DFT results

We ran r2SCAN on Cu<sub>5</sub>Pd<sub>4</sub>B in #12 and found that its energy above hull is 65 meV/atom, its cohesive energy is 4.31 eV/atom, its states at Fermi level is 0.30 per eV per atom, its unenhanced Sommerfeld coefficient is 7.0 mJ/(mol K²) and its density is 9.85 g/cm³.
We ran r2SCAN on Pd<sub>9</sub>MnTe<sub>2</sub> in #123 and found that its energy above hull is 79 meV/atom, its cohesive energy is 3.96 eV/atom, its states at Fermi level is 0.67 per eV per atom, its unenhanced Sommerfeld coefficient is 19.1 mJ/(mol K²), its density is 10.9 g/cm³ and its formation energy with spin-orbit coupling is -0.231 eV/atom.
We ran r2SCAN on Zn<sub>3</sub>Ni<sub>2</sub>Hf<sub>3</sub> in #189 and found that its energy above hull is 39 meV/atom, its cohesive energy is 4.46 eV/atom, its states at Fermi level is 0.80 per eV per atom, its unenhanced Sommerfeld coefficient is 15.12 mJ/(mol K²), its density is 10.86 g/cm³ and its formation energy with spin-orbit coupling is -0.362 eV/atom.
When Bi<sub>2</sub>SnLa<sub>4</sub> in #122 is calculated with r²SCAN+rVV10, the energy above hull is 7 meV/atom, the cohesive energy is 4.71 eV/atom, the states at Fermi level is 0.78 per eV per atom, the unenhanced Sommerfeld coefficient is 12.95 mJ/(mol K²), the density is 7.63 g/cm³ and the formation energy with spin-orbit coupling is -1.061 eV/atom.
We ran PBEsol+DMFT on a (010)-oriented Ti<sub>2</sub>CaN<sub>3</sub> surface in #71 (4.1 Å thick film) and found that its electronic heat capacity coefficient γ is 10.776 mJ/(mol K²).
We ran r2SCAN on InMn<sub>4</sub>Zr<sub>5</sub> in #123 and found that its energy above hull is 124 meV/atom, its cohesive energy is 4.47 eV/atom, its states at Fermi level is 0.69 per eV per atom, its unenhanced Sommerfeld coefficient is 16.2 mJ/(mol K²) and its density is 6.67 g/cm³.
When La2Pd4GaSb3 in P-4m2 is calculated with r2SCAN, the energy above hull is 15 meV/atom, the cohesive energy is 4.45 eV/atom, the states at Fermi level is 0.42 per eV per atom, the unenhanced Sommerfeld coefficient is 9.8 mJ/(mol K²), the density is 8.61 g/cm³ and the formation energy with spin-orbit coupling is -0.970 eV/atom.
We ran r2SCAN on Hf2NiGe2 in C2/m and found that its energy above hull is 24 meV/atom, its cohesive energy is 5.76 eV/atom, its states at Fermi level is 0.52 per eV per atom, its unenhanced Sommerfeld coefficient is 6.10 mJ/(mol K²), its density is 11.4 g/cm³ and its formation energy with spin-orbit coupling is -0.734 eV/atom.
When Al<sub>2</sub>ZnNi<sub>5</sub> in #139 is calculated with r2SCAN, the energy above hull is 54 meV/atom, the cohesive energy is 4.39 eV/atom, the states at Fermi level is 0.54 per eV per atom, the unenhanced Sommerfeld coefficient is 10.16 mJ/(mol K²) and the density is 7.57 g/cm³.
We ran r²SCAN+U+rVV10 on Co<sub>2</sub>LiCl<sub>6</sub> in #15 and found that its energy above hull is 122 meV/atom, its states at Fermi level is 0.40 per eV per atom, its unenhanced Sommerfeld coefficient is 8.55 mJ/(mol K²) and its density is 2.75 g/cm³.
We ran r²SCAN, harmonic, at constant volume on BeGe<sub>20</sub>Si<sub>10</sub>N<sub>40</sub> in #6 and found that its harmonic heat capacity at 298 K by r2SCAN is 1086 J/(mol K).
We ran r2SCAN on VFeNiAl in F-43m and found that its energy above hull is 61 meV/atom, its cohesive energy is 4.73 eV/atom, its states at Fermi level is 0.19 per eV per atom, its unenhanced Sommerfeld coefficient is 1.80 mJ/(mol K²) and its density is 6.76 g/cm³.
We ran r2SCAN on Co<sub>3</sub>Mn<sub>2</sub>Ge in #65 and found that its energy above hull is 59 meV/atom, its cohesive energy is 4.27 eV/atom, its states at Fermi level is 0.52 per eV per atom, its unenhanced Sommerfeld coefficient is 7.38 mJ/(mol K²) and its density is 8.55 g/cm³.
When Ir<sub>3</sub>MgCa<sub>2</sub>Si<sub>4</sub> in #115 is calculated with r2SCAN, the energy above hull is 115 meV/atom, the cohesive energy is 5.34 eV/atom, the states at Fermi level is 0.51 per eV per atom, the unenhanced Sommerfeld coefficient is 12.0 mJ/(mol K²), the density is 7.57 g/cm³ and the formation energy with spin-orbit coupling is -0.746 eV/atom.
When FeZr<sub>4</sub>Si in #124 is calculated with r2SCAN, the energy above hull is 78 meV/atom, the cohesive energy is 5.73 eV/atom, the states at Fermi level is 0.58 per eV per atom, the unenhanced Sommerfeld coefficient is 8.16 mJ/(mol K²) and the density is 6.43 g/cm³.
When Ba2Ni2SnSbGe4 in Amm2 is calculated with PBEsol+DMFT, the electronic heat capacity coefficient γ is 9.38 mJ/(mol K²).